Computed values

r2SCAN shifted to the HSE06 gap gives Sr4CaCr2O6S2 [P-4m2] a refractive index extrapolated to infinite wavelength of 2.01, an electronic contribution to the dielectric constant of 4.04, a refractive index at 589 nm of 2.06, a long-wavelength birefringence of 0.031, a birefringence (λ = 589 nm) of 0.028 and a constringence of 25.

r2SCAN+rVV10 gives CdSn3I6Br2 [C2/m] a Bader volume averaged over Cd sites of 18.9 Å³, a Bader volume averaged over Sn sites of 24.6 Å³, a Bader volume averaged over I sites of 47.4 Å³ and a Bader volume averaged over Br sites of 39.9 Å³.

DFT (r2SCAN) gives CaSc4Al5 [P4/mmm] a bulk modulus of 69 GPa.

DFT (r2SCAN) predicts that MnRuRhGe [F-43m] has a shear modulus of 104 GPa, a modulus of elasticity of 268 GPa, a Poisson's ratio σ of 0.30, a calculated density of 10.2 g/cm3, a hydrostatic bulk modulus of 220 GPa and a universal anisotropy of 0.08.

DFT (r2SCAN) gives La6FeNi2 [P21/c] a Drude plasma frequency of 1.81 eV, a √⟨v_F²⟩ of 1.88 ×10⁵ m/s, a λ × ρ0 of 30.5 ×10⁻¹⁶ Ω m², a ħω_p,min of 1.67 eV, a largest principal value of ωp of 1.97 eV and a ρ0λ along the best axis of 25.4 ×10⁻¹⁶ Ω m².

r2SCAN+rVV10 predicts that SnTe3 [P4/mmm] has a ΔHf of -0.09 eV per atom.

DFT (r2SCAN) gives Hf4CoCuAs2 [Pm] a magnetic moment per atom of 0.00 μ_B/atom.

DFT (r2SCAN) predicts that ZnSnTeO6 [P-31c] has a distance to the convex hull of 47 meV per atom, an E_coh per atom of 4.10 eV per atom, a calculated density of 6.74 g/cm3 and a formation energy E_f calculated with spin–orbit coupling (SOC) of -1.418 eV per atom.

DFT (r2SCAN) predicts that Y2MgIr3Ge4 [P-4m2] has a calculated SOC-corrected band gap of 0.00 eV.

hybrid DFT (HSE06) gives a nearest-neighbor Ti_Hf–Ca_Hf pair in monoclinic hafnium oxide [P21/c] (remark: the host may rearrange around Ca_Hf–Ti_Hf(0); the host may rearrange around Ca_Hf(0)) a binding energy of the complex (neutral defects, energy released on pairing) of 0.45 eV.

DFT-PBEsol gives LiO2Cl [Cmcm] a me* of 1.63 m0.

DFT (r2SCAN) predicts that Cs2ThW3O12 [R-3m] has a magnitude of e²qQ/h at the Th site of 63.7 MHz, a highest ν_NQR(Th) of 19.1 MHz, a Vzz(W) of -26.9 ×10²¹ V/m² and a ηQ(W) of 0.37.

DFT (r2SCAN) gives BaGaSn2 [P21/m] (remark: metallic, and in good metals electrons carry most of the heat) a ratio of bulk modulus to shear modulus of 2.51, a longitudinal sound velocity vL of 3.22 km s⁻¹, a shear wave velocity of 1.64 km s⁻¹, an average speed of sound of 1.84 km s⁻¹, a TD of 176 K and a theoretical minimum κL of 0.37 W/m·K.

r2SCAN+rVV10 gives In2Se3 [Cc] (at 300 K) a force from third-order IFCs as % of that from second-order IFCs at classical thermal displacements of 19, a four-phonon scattering as a percentage of all scattering of heat-carrying phonons of 18 and a wave-like tunneling share of κL in percent of 4.

r2SCAN+rVV10 with HSE06 band edges gives the LiC(101)/NaErS2(10-14) heterointerface (remark: 4f levels left out) a valence band offset Ev(film) − Ev(substrate) of -1.50 eV and a conduction band offset Ec(film) − Ec(substrate) of 0.00 eV.

r2SCAN+rVV10 predicts that TiSbS4 [P2/m] has a 3d orbital population per Ti atom (occupied states) of 2.6, a centre of gravity of the occupied Ti 3d states with respect to the Fermi energy of -3.02 eV, a 5s orbital population per Sb atom (occupied states) of 1.6, a centre of gravity of the occupied Sb 5s states with respect to the Fermi energy of -9.71 eV, a 5p orbital population per Sb atom (occupied states) of 2.4 and a 3p orbital population per S atom (occupied states) of 4.6.